When glaserite-type K3ScV2O8 is calculated with r2SCAN shifted to the HSE06 gap, the photon energy at which the direct absorption coefficient reaches 1 μm⁻¹ is 4.83 eV, the computed onset–gap separation (E_onset − E_gap) is 0.12 eV, the photon energy at which the direct absorption coefficient reaches 10 μm⁻¹ is 5.18 eV, the absorption coefficient at 589 nm from direct transitions is 0.00 per μm and the ideal solar cell efficiency for a 0.5 μm thick absorber with direct absorption only is 0.0 %.